Computed values

Within r2SCAN with HSE06's shift, amorphous Ti$_{0.71}$La$_{0.17}$Hf$_{0.12}$O$_{1.915}$ (remark: a learned potential made the glass) is found to have a computed optical band gap (Tauc) of 4.143 eV and a refractive index (633 nm) of 2.303.